Simulation summary

With SG4, we obtain for TaNb2Pd3 (space group #123) a unit-cell volume (6 atoms) of 94.53 Å³ and a volume per atom of 15.75 Å³.
With LDA, we obtain for BNbO4 (space group #141) a cell volume V (24 atoms) of 206.7 Å³ and a volume per atom of 8.611 Å³.
Calculations on ZnTl2SnAs4 (space group #121) with vdW-DF3-opt1 yield a unit cell volume (16 atoms) of 439.8 Å³.
Calculations on Ca5Sn3Br (space group #12) with r2SCAN yield a conventional cell volume (36 atoms) of 1073 Å³.
With PBEsol, we obtain for Ti6Sn2N (space group #164) a volume of the conventional unit cell of 141.5 Å³ and a number of formula units Z of 1.
With r2SCAN+rVV10, we obtain for Ru2VO7 (space group P-1) a unit cell volume (Z = 2) of 207.2 Å³.
Calculations on LaCoGa (space group #12) with r2SCAN yield a volume of the conventional unit cell of 239.9 Å³ and a number of formula units Z of 4.
Calculations on V3S2 (space group #139) with r2SCAN+D3(BJ) yield a unit-cell volume (Z = 2) of 142.7 Å³.
Calculations on B5H9 (space group #107) with r2SCAN+rVV10 yield a conventional cell volume (28 atoms) of 255.4 Å³.
Calculations on Cu4C4N4Se3S (space group #160) with HSE06 yield a unit cell volume (hexagonal axes) of 952.0 Å³ and a number of formula units Z of 3.
With r2SCAN, we obtain for Hf6ZrTiN2 (space group #139) a volume of the unit cell of 358.6 Å³ and a number of formula units Z of 2.
Calculations on CSi5 (space group #156) with GFN1-xTB (tight binding) yield a cell volume V (6 atoms) of 109.8 Å³.
Calculations on SmPaP2 (space group R-3m) with r2SCAN yield a unit cell volume (hexagonal axes) of 278.0 Å³ and a number of formula units Z of 3.
With r2SCAN, we obtain for CuIn4ScO8 (space group #216) a unit cell volume of 738.9 Å³ and a number of atoms in the cell of 56.
Calculations on ZnTaN2 (space group #63) with r2SCAN yield a unit-cell volume (Z = 36) of 1848 Å³.
Calculations on PbNiF6 (space group #148) with HSE06 yield a conventional cell volume (hexagonal axes, Z = 3) of 348.7 Å³.